{"compound": "Pt3Si/c-BN(001) interface", "method": "r2SCAN meta-GGA", "interfacial energy σ [J/m^2]": 3.77}
{"compound": "NbRh/CdZnTe2(110) interface", "method": "r2SCAN meta-GGA", "interfacial energy σ [J/m^2]": 0.89}
{"compound": "ScIn3/AlGaSb2(110) interface", "method": "r2SCAN meta-GGA", "interfacial energy σ [J/m^2]": 0.23}
{"compound": "TaB/AlGaAs2(110) interface", "method": "r2SCAN meta-GGA", "interfacial energy σ [J/m^2]": 1.95}
{"compound": "ScZn on 6H-SiC(0001)", "method": "r2SCAN meta-GGA", "interfacial energy σ [J/m^2]": 1.52}
{"compound": "HfRh on 3C-SiC(110)", "method": "r2SCAN meta-GGA", "interfacial energy σ [J/m^2]": 0.15}
{"compound": "Ta2Co on β-Ga2O3(100)", "method": "r2SCAN meta-GGA", "interfacial energy σ [J/m^2]": -0.11}
{"compound": "LaSi2/GaAs(110) interface", "method": "r2SCAN meta-GGA", "interfacial energy σ [J/m^2]": 0.10}
{"compound": "Ni5Ga3/InP(001) interface", "method": "r2SCAN meta-GGA", "interfacial energy σ [J/m^2]": 0.74}
{"compound": "Zr2Rh/SiGe(110) interface", "method": "r2SCAN meta-GGA", "interfacial energy σ [J/m^2]": -0.52}
{"compound": "ScAl3 on O-terminated diamond(111)", "method": "r2SCAN meta-GGA", "interfacial energy σ [J/m^2]": -6.75}
{"compound": "TiPt8/Si(001) interface", "method": "r2SCAN meta-GGA", "interfacial energy σ [J/m^2]": -1.69}
{"compound": "ZrIr2 on ZnO(10-10)", "method": "r2SCAN meta-GGA", "interfacial energy σ [J/m^2]": -0.17}
{"compound": "Nb5Te4/β-Ga2O3(001) interface", "method": "r2SCAN meta-GGA", "interfacial energy σ [J/m^2]": -0.02}
{"compound": "Pd5B2/SiGe(110) interface", "method": "r2SCAN meta-GGA", "interfacial energy σ [J/m^2]": -0.34}
{"compound": "PdCu on c-BN(110)", "method": "r2SCAN meta-GGA", "interfacial energy σ [J/m^2]": 3.57}
{"compound": "NbSn2/InGaP2(110) interface", "method": "r2SCAN meta-GGA", "interfacial energy σ [J/m^2]": 0.87}
{"compound": "Pd/GaP(001) interface", "method": "r2SCAN meta-GGA", "interfacial energy σ [J/m^2]": -1.49}
{"compound": "Re/β-Ga2O3(100) interface", "method": "r2SCAN meta-GGA", "interfacial energy σ [J/m^2]": 2.61}
{"compound": "YIr/SiGe(001) interface", "method": "r2SCAN meta-GGA", "interfacial energy σ [J/m^2]": 0.44}
{"compound": "Ag3Sb/β-Ga2O3(001) interface", "method": "r2SCAN meta-GGA", "interfacial energy σ [J/m^2]": 1.43}
{"compound": "PtSn2/O-terminated diamond(111) interface", "method": "r2SCAN meta-GGA", "interfacial energy σ [J/m^2]": -2.11}
{"compound": "SrSi on O-terminated diamond(110)", "method": "r2SCAN meta-GGA", "interfacial energy σ [J/m^2]": -1.55}
{"compound": "Pt3In/Ge(111) interface", "method": "r2SCAN meta-GGA", "interfacial energy σ [J/m^2]": -1.14}
{"compound": "TiCr2/AlGaN2(000-1) interface", "method": "r2SCAN meta-GGA", "interfacial energy σ [J/m^2]": 0.03}
{"compound": "HfIr3 on Si(001)", "method": "r2SCAN meta-GGA", "interfacial energy σ [J/m^2]": 0.26}
{"compound": "RhO2/AlN(10-10) interface", "method": "r2SCAN meta-GGA", "interfacial energy σ [J/m^2]": -2.49}
{"compound": "CuS2/AlN(000-1) interface", "method": "r2SCAN meta-GGA", "interfacial energy σ [J/m^2]": 1.19}
{"compound": "Ni2Si/Si(110) interface, with interfacial As", "method": "r2SCAN meta-GGA", "interfacial energy σ [J/m^2]": 1.01}
{"compound": "Zr5Si3/Si(110) interface, with interfacial Ge", "method": "r2SCAN meta-GGA", "interfacial energy σ [J/m^2]": 0.89}
{"compound": "RuSb/InP(001) interface", "method": "r2SCAN meta-GGA", "interfacial energy σ [J/m^2]": 0.69}
{"compound": "CoSi2 on 6H-SiC(0001)", "method": "r2SCAN meta-GGA", "interfacial energy σ [J/m^2]": 1.68}